Simulation summary

Calculations on WRe₂C in P6₃/mmc with r2SCAN yield a formation energy of 0.23 eV per atom. Calculations on ScNpTiO6 in P42nm with r2SCAN yield a formation energy of -3.42 eV per atom. Calculations on Fr₂AgSbBr₆ in Fm3̄m with r²SCAN+rVV10 yield a formation energy of -1.23 eV per atom. With r²SCAN+D3(BJ), we obtain for AlBPSb in P3m1 a formation energy of -0.15 eV per atom. With r²SCAN+U, we obtain for Nd₂NiO₄ in I4/mmm a formation energy of -2.95 eV per atom. Calculations on NaRbKSb in F4̄3m with PBEsol yield a formation energy of -0.27 eV per atom. Calculations on K₃NaPu₂O₉ in P3̄m1 with r²SCAN+U yield a formation energy of -2.25 eV per atom. Calculations on Ba2Zr2Al7Te in P-3m1 with r2SCAN yield a formation energy of -0.67 eV per atom. Calculations on Cs16MgHg7I8Br24 in Cm with HSEsol yield a formation energy of -1.40 eV per atom. With PET-OMat-S (machine-learned potential), we obtain for V₅Mo₂ in I4/mmm a formation energy of -0.05 eV per atom. Calculations on Ga₃BN₂P₂ in P3m1 with r²SCAN+SOC (remark: doubtful: it includes the strain energy of another functional's geometry) yield a formation energy of -0.33 eV per atom. With r²SCAN+U, we obtain for FeZrO₄ in P1̄ a formation energy of -2.54 eV per atom. Calculations on KCaHoBr₆ in P3̄1c with r²SCAN+rVV10 yield a formation energy of -2.17 eV per atom. With MS0, we obtain for Li₂RaGeSe₄ in I4̄2m (remark: doubtful: it includes the strain energy of another functional's geometry) a formation energy of -1.24 eV per atom. With r²SCAN+rVV10, we obtain for Rb₂Zn₂Te₂S in C2/m a formation energy of -0.98 eV per atom. With r²SCAN+rVV10, we obtain for Mg(CH5N3)6(BH4)2 in R-3 a formation energy of -0.29 eV per atom.